| crystal | space group | theory | result |
|---|---|---|---|
| B₂NP | Pmn2₁, orthorhombic | PBEsol+D3 | cell volume V 68.49 Å³; number of formula units Z 2; volume per atom 8.561 Å³ |
| Ta₃Ru₄Cu | Pmmm, orthorhombic | HISS+SOC | cell volume V (Z = 1) 118.9 Å³ |
| TiMo4 | R-3m | r2SCAN | cell volume V (hexagonal axes) 234.1 Å³; number of formula units Z 3 |
| CuHgO₂ | P4₁2₁2, tetragonal | r²SCAN+U | cell volume V 225.4 Å³; number of atoms in the cell 16 |